First-principles data

Formula & Symmetry & Functional & Electronic density of states near the Fermi level (within about 0.2 eV) [states/eV per atom] & Mean magnitude of the group velocity on the Fermi surface [10⁵ m/s] & Isotropic shear modulus μ (Hill approximation) [GPa] & Hill-averaged Young's modulus [GPa] & Direction-averaged ω_p [eV] & ⟨ρλ⟩ (orientational average) [10⁻¹⁶ Ω m²] \\
\hline
ScYPtGa & Amm2 & DFT-PBEsol & 0.761 & 3.134 & 33.09 & 88.44 & 3.295 & 15.50 \\